DFT results

cubic aluminum titanium nitride (AlTi7N8) in Fm-3m, #225, (100) facet by r2SCAN -> ΔE_ads of undissociated H2 at the r²SCAN level -0.16 eV
ZrAs in Fm-3m, (100) surface by r2SCAN -> ΔE_ads of undissociated H2 at the r²SCAN level -0.18 eV